TiFe4Zn in F-43m by r2SCAN meta-GGA => nearest neighbours (Fe–Fe) 2.39 Å, nearest neighbours (Fe–Zn) 2.80 Å, nearest neighbours (Ti–Fe) 2.80 Å
monoclinic Ba-Sr-Ca compound Ba2Sr3Ca in C2/c by r2SCAN meta-GGA => cohesive energy 1.90 eV/atom, density 2.74 g/cm³
rhombohedral KYS2 (10-14)/half-Heusler VFeSb (110) junction by r²SCAN+rVV10 => work of separation 0.869 J/m², shortest distance across 2.40 Å, interface dipole -1.24 eV
Sr2Be2O3Te in P-6 by HSE06 hybrid DFT => volume 19.1 Å³/atom
tetragonal Cl4Cs2I2Pa in I4/mmm by r²SCAN+rVV10 => electrons per atom (filled shells, Cs 5p) 6.0, band centre from the valence band top (filled shells, Cs 5p) -9.01 eV, electrons per atom (filled shells, Pa 6d) 2.3, electrons per atom (filled shells, Pa 5f) 1.9, band centre from the valence band top (filled shells, Pa 5f) -1.44 eV, electrons per atom (filled shells, I 5p) 5.3
monoclinic Pt-Au compound Pt4Au in C2/m by optB88-vdW => density of states within about 0.4 eV of the Fermi level 1.243 states/eV per atom
rhombohedral AsCsPo2 in R-3m by r²SCAN+rVV10 => electron density of states mass 0.088 m_e, effective density of conduction states at 300 K 6.6e+17 per cm³, distance to the next conduction band 1.51 eV, hole mass 0.74 m_e, hole density of states mass 3.3 m_e, effective density of valence states at 300 K 1.5e+20 per cm³
Hf2InN in R-3m by r2SCAN meta-GGA => energy of formation -1.14 eV/atom